Simulation summary

Q: What does DFT-r2SCAN give for orthorhombic Sr₂NiCuSn₄ (Amm2)?
A: The enthalpy of formation is -0.49 eV per atom.